Calculated properties

1. a-BC:H (40 at.% B, 55 at.% C and 5 at.% H, mass density 2.449 g cm⁻³): r2SCAN+rVV10 (remark: a learned potential made the glass) pressure 5.0 GPa